DFT results

HSE06+SOC predicts that electron carriers in Hg₂ZnSe₃ (space group Cc, #9) has a thermoelectric power (TEP) at 300 K with doping of 1e+18 per cubic centimetre of -135 uV/K and a thermoelectric power (TEP) at 300 K with doping of 1e+19 per cubic centimetre of -44 uV/K.

r²SCAN gives a (112̄1)-oriented surface of Hf₆ON₂ (space group P3̄1m, #162) an E_surf of 1.79 J/m².

r²SCAN gives Ca₄Cu₅Ge₃ (space group Cm, #8) an E_f of -0.40 eV/atom.

revTPSS predicts that Pt₈Al (space group I4/mmm, #139) (remark: doubtful: it includes the strain energy of another functional's geometry) has an E_f of -0.32 eV/atom.